Calculations on KFeAs (P4/nmm) with MACE-MPA-0 (machine-learned potential) yield a cell volume V of 163.9 Å³, a number of atoms in the cell of 6 and a volume per atom of 27.32 Å³.

Calculations on HfAuAl (P-62m) with PET-OMat-S (machine-learned potential) yield a cell volume V (Z = 3) of 165.7 Å³.

With r2SCAN+D4, we obtain for rhombohedral O2 Sr1 Tl2 (R3̄m) a cell volume V (hexagonal axes, Z = 3) of 312.8 Å³.

Calculations on wurtzite gallium nitride with GGA-PBEsol yield a cell volume V (Z = 2) of 45.49 Å³.

Calculations on tetragonal Hf2 N2 Te1 (I4/mmm) with r²SCAN yield a cell volume V (10 atoms) of 171.7 Å³.

With SevenNet-0 (machine-learned potential), we obtain for trigonal C2 N2 Nb3 Ta1 (P3m1) a cell volume V of 91.65 Å³ and a number of formula units Z of 1.

Calculations on monoclinic Br7 Cl1 Nb2 (Cm) with r2SCAN+rVV10 yield a cell volume V of 563.3 Å³, a number of formula units Z of 2 and a volume per atom of 28.16 Å³.

Calculations on monoclinic Bi2 S3 Sc2 Te3 (Cm) with PET-OMat-S+D3(BJ) (machine-learned potential) yield a cell volume V (20 atoms) of 536.6 Å³.

With r²SCAN, we obtain for CuAlW2O8 (P-3m1) a cell volume V (12 atoms) of 154.8 Å³.

Calculations on monoclinic Bi₂Te₃ (bismuth telluride) (C2/m) with rev-vdW-DF2 yield a cell volume V of 680.0 Å³ and a number of atoms in the cell of 20.

With r²SCAN, we obtain for monoclinic Rh7 V3 (C2/m) a cell volume V (Z = 2) of 269.6 Å³.

With GGA-PBEsol, we obtain for monoclinic As4 Ga1 In4 Sb1 (Cm) a cell volume V of 563.2 Å³ and a number of formula units Z of 2.

With HSE03, we obtain for monoclinic Bi1 S2 Sn1 Y4 (P2/m) a cell volume V (8 atoms) of 206.1 Å³.

With r2SCAN+rVV10, we obtain for monoclinic Co1 Sb1 Te1 (P2/m) a cell volume V (Z = 2) of 124.3 Å³.

With r²SCAN, we obtain for cubic Hf1 Ta1 V4 (F4̄3m) a cell volume V (24 atoms) of 371.6 Å³ and a volume per atom of 15.48 Å³.

Calculations on monoclinic C₁₂H₆N₂O₂S₂ (P2₁/c) with r2SCAN+D3(BJ) yield a cell volume V (48 atoms) of 539.2 Å³ and a volume per atom of 11.23 Å³.

Calculations on B1 mercury telluride with PET-OMat-S (machine-learned potential) yield a cell volume V of 232.5 Å³ and a number of formula units Z of 4.

Calculations on L12 TaRh₃ with PET-OMAD-S (machine-learned potential) yield a cell volume V of 56.77 Å³ and a number of formula units Z of 1.

With WC, we obtain for Pb2SiO4 (I4/mmm) a cell volume V of 178.3 Å³, a number of atoms in the cell of 14 and a volume per atom of 12.74 Å³.

Calculations on SrIr2Zn9 (I41/amd) with r²SCAN yield a cell volume V of 773.8 Å³ and a number of formula units Z of 4.

With GGA-PBEsol, we obtain for tetragonal Ag2 Cu2 Sn1 (I4mm) (remark: doubtful: it relaxed to a cell whose proportions differ from the given one's by over 8%) a cell volume V (10 atoms) of 159.9 Å³.

Calculations on tetragonal Ag1 Ba5 (P4/mmm) with r²SCAN yield a cell volume V (6 atoms) of 329.2 Å³.

Calculations on monoclinic Al3 As4 In2 P1 (Cm) with MACE-MPA-0 (machine-learned potential) yield a cell volume V of 500.3 Å³, a number of atoms in the cell of 20 and a volume per atom of 25.01 Å³.

Calculations on orthorhombic Co1 F4 Na2 (Pbam) with r²SCAN yield a cell volume V of 167.4 Å³ and a number of formula units Z of 2.